Computed values

orthorhombic F2 H1 Lu1 O1 (Pnma, #62) was studied in DFT-PBE, where its volume of the conventional unit cell (20 atoms) equals 216.4 Å³.
Within r²SCAN+rVV10, BiI3 (Cmcm) is found to have a volume of the conventional unit cell (Z = 4) of 638.9 Å³.
Within DFT-PBE, orthorhombic Al1 Lu1 Pt1 (Pnma, #62) is found to have a volume of the conventional unit cell (Z = 4) of 228.8 Å³ and a volume per atom of 19.07 Å³.
monoclinic ordered Sn₀.₅Si₀.₅STe (P2₁, #4) was studied in r²SCAN+D3(BJ), where its volume of the conventional unit cell equals 382.3 Å³ and its number of atoms in the cell equals 12.
tetragonal Ba1 Re2 Si2 (I4/mmm, #139) was studied in DFT-r2SCAN, where its volume of the conventional unit cell equals 206.5 Å³ and its number of atoms in the cell equals 10.
Within PET-OMAD-S (machine-learned potential), CsCl-type KBr is found to have a volume of the conventional unit cell of 60.89 Å³ and a number of formula units Z of 1.
Within DFT-PBEsol, hexagonal Cu2 Ge1 La2 Sn1 (P6̄m2, #187) is found to have a volume of the conventional unit cell of 136.2 Å³ and a number of formula units Z of 1.
Within DFT-r2SCAN, chrysoberyl (BeAl₂O₄) is found to have a volume of the conventional unit cell of 227.6 Å³ and a number of atoms in the cell of 28.
Within EAM (force field), tetragonal Pd3 W1 (I4/mmm, #139) is found to have a volume of the conventional unit cell of 125.9 Å³ and a number of formula units Z of 2.
Within r²SCAN+rVV10, ScSbSe3 (R3m) is found to have a volume of the conventional unit cell (hexagonal axes, Z = 3) of 382.3 Å³ and a volume per atom of 25.49 Å³.
Within DFT-PBEsol, rutile FeF2 (P42/mnm) is found to have a volume of the conventional unit cell (Z = 2) of 71.78 Å³ and a volume per atom of 11.96 Å³.
Within HSE06+D3, Cu3Au-type HfRh₃ is found to have a volume of the conventional unit cell of 57.24 Å³ and a number of atoms in the cell of 4.
orthorhombic B1 Mg1 W1 (Cmcm, #63) was studied in DFT-r2SCAN, where its volume of the conventional unit cell equals 161.0 Å³ and its number of formula units Z equals 4.
orthorhombic Cu1 Sn4 (Ccce, #68) was studied in vdW-DF, where its volume of the conventional unit cell (Z = 4) equals 543.5 Å³.
Within DFT-r2SCAN, orthorhombic Ba2 Si1 Zn3 (Fmmm, #69) is found to have a volume of the conventional unit cell of 1329 Å³ and a number of formula units Z of 8.
Within DFT-r2SCAN, monoclinic Al2 Mg1 O6 Si1 (P2/c, #13) is found to have a volume of the conventional unit cell of 385.6 Å³, a number of formula units Z of 4 and a volume per atom of 9.640 Å³.
orthorhombic Ni1 Pt1 (Pmmn, #59) was studied in DFT (LDA), where its volume of the conventional unit cell (4 atoms) equals 50.33 Å³.
Within PET-OMat-S (machine-learned potential), tetragonal Co1 Ni1 Ru1 Si6 (I4mm, #107) is found to have a volume of the conventional unit cell (18 atoms) of 248.2 Å³.
Within DFT-PBE, rhombohedral Al1 Ga2 Sc1 Se6 (R3, #146) is found to have a volume of the conventional unit cell (hexagonal axes) of 684.9 Å³ and a number of atoms in the cell of 30.
Within r²SCAN+U, tetragonal Mn3 O4 (I4₁/a, #88) is found to have a volume of the conventional unit cell (28 atoms) of 313.6 Å³.
Within SOGGA, tetragonal Bi1 Ca1 Sn2 (P4/mmm, #123) is found to have a volume of the conventional unit cell of 107.4 Å³ and a number of atoms in the cell of 4.
monoclinic F2 H4 K3 Tl3 (C2, #5) was studied in r²SCAN+D3(BJ)-ATM+SOC, where its volume of the conventional unit cell (24 atoms) equals 500.5 Å³.
Ga5Sn3 (P4/mmm) was studied in optB88-vdW, where its volume of the conventional unit cell equals 191.5 Å³ and its number of atoms in the cell equals 8.
γ-CuBr (F4̄3m, #216) was studied in DFT-r2SCAN, where its volume of the conventional unit cell equals 182.9 Å³ and its number of formula units Z equals 4.
Within PBE+D3(BJ), monoclinic In2 S1 Se1 (Cm, #8) is found to have a volume of the conventional unit cell of 222.0 Å³, a number of formula units Z of 2 and a volume per atom of 27.76 Å³.
tetragonal Au4 La1 Pd2 (I4/mmm, #139) was studied in DFT-r2SCAN, where its volume of the conventional unit cell (Z = 2) equals 268.3 Å³.
trigonal C3 Pb3 Sn2 Ti2 (P3m1, #156) was studied in DFT-PBEsol, where its volume of the conventional unit cell equals 203.8 Å³ and its number of atoms in the cell equals 10.
Within DFT-PBE, Li2NiW2O8 (P-1) is found to have a volume of the conventional unit cell of 137.5 Å³ and a number of atoms in the cell of 13.
tetragonal Ba1 Se2 Te1 (P4mm, #99) was studied in BEEF-vdW, where its volume of the conventional unit cell equals 131.3 Å³, its number of atoms in the cell equals 4 and its volume per atom equals 32.82 Å³.
rhombohedral Nb2 Si5 Ta2 W1 (R3̄m, #166) was studied in DFT-PBE, where its volume of the conventional unit cell (hexagonal axes, 30 atoms) equals 503.1 Å³.
Within DFT-r2SCAN, cubic Co1 In12 La4 (Im3̄m, #229) is found to have a volume of the conventional unit cell of 868.7 Å³ and a number of atoms in the cell of 34.
tetragonal Bi1 Lu1 O4 (P4/nbm, #125) was studied in DFT-HSE06, where its volume of the conventional unit cell (Z = 2) equals 151.3 Å³ and its volume per atom equals 12.61 Å³.